Calculated properties

We ran revPBE+D3 on L12 uranium trialuminide and found that its spin moment of uranium is 1.96 Bohr magnetons.